DFT results

Calculations on a film of ScSi on ZnS (110) with DFT (r2SCAN) yield an interfacial energy per unit area (γ$_{int}$) of -1.14 J m-2. Calculations on a film of C$_{49}$-TiSi$_2$ on AlGaAs$_2$ (110) with DFT (r2SCAN) yield an interfacial energy per unit area (γ$_{int}$) of 1.29 J m-2. With DFT (r2SCAN), we obtain for MoSi2 on α-Ga2O3(0001) an interfacial energy per unit area (γ$_{int}$) of 0.75 J m-2. Calculations on a film of K on AlP (001) with DFT (r2SCAN) yield an interfacial energy per unit area (γ$_{int}$) of 0.328 J m-2. Calculations on a film of Sb on O-terminated diamond (001) with DFT (r2SCAN) yield an interfacial energy per unit area (γ$_{int}$) of -1.34 J m-2. Calculations on a film of ZrSi$_2$ on Si (001), with segregated Ag with DFT (r2SCAN) yield an interfacial energy per unit area (γ$_{int}$) of 1.13 J m-2. Calculations on a film of RhSn$_2$ on 4H-SiC (000$\bar{1}$) with DFT (r2SCAN) yield an interfacial energy per unit area (γ$_{int}$) of 1.32 J m-2. Calculations on a film of ZrCu$_5$ on O-terminated diamond (110) with DFT (r2SCAN) yield an interfacial energy per unit area (γ$_{int}$) of 0.03 J m-2. Calculations on Nb3Sb on 4H-SiC(000-1) with DFT (r2SCAN) yield an interfacial energy per unit area (γ$_{int}$) of 1.58 J m-2. With DFT (r2SCAN), we obtain for a film of NiB on Ga$_2$AsP (001) an interfacial energy per unit area (γ$_{int}$) of 1.02 J m-2. Calculations on a film of Ca$_2$N on GaN (0001) with DFT (r2SCAN) yield an interfacial energy per unit area (γ$_{int}$) of 1.13 J m-2. Calculations on a film of RuSb on SiGe (110) with DFT (r2SCAN) yield an interfacial energy per unit area (γ$_{int}$) of -0.07 J m-2. Calculations on a film of Ho on InAlP$_2$ (001) with DFT (r2SCAN) yield an interfacial energy per unit area (γ$_{int}$) of -2.97 J m-2. Calculations on a film of TaRh$_3$ on Si (001) with DFT (r2SCAN) yield an interfacial energy per unit area (γ$_{int}$) of -0.25 J m-2. Calculations on Mo on H-terminated diamond(110) with DFT (r2SCAN) yield an interfacial energy per unit area (γ$_{int}$) of 2.07 J m-2. With DFT (r2SCAN), we obtain for LaIr5 on SiGe(110) an interfacial energy per unit area (γ$_{int}$) of -1.04 J m-2. With DFT (r2SCAN), we obtain for a film of Y$_2$In on c-BN (001) an interfacial energy per unit area (γ$_{int}$) of 1.25 J m-2. Calculations on Au on CdZnTe2(001) with DFT (r2SCAN) yield an interfacial energy per unit area (γ$_{int}$) of 0.63 J m-2. Calculations on Au2Pb on c-BN(001) with DFT (r2SCAN) yield an interfacial energy per unit area (γ$_{int}$) of 4.60 J m-2. Calculations on a film of ScGe on Cd$_2$SeTe (001) with DFT (r2SCAN) yield an interfacial energy per unit area (γ$_{int}$) of -0.67 J m-2. Calculations on a film of VRh$_3$ on 4H-SiC (0001) with DFT (r2SCAN) yield an interfacial energy per unit area (γ$_{int}$) of 0.48 J m-2. With DFT (r2SCAN), we obtain for a film of WC on SiGe (110) an interfacial energy per unit area (γ$_{int}$) of 2.01 J m-2. With DFT (r2SCAN), we obtain for ZrGe2 on InGaAs2(001) an interfacial energy per unit area (γ$_{int}$) of -0.187 J m-2. With DFT (r2SCAN), we obtain for Sn on CdS(0001) an interfacial energy per unit area (γ$_{int}$) of 0.372 J m-2.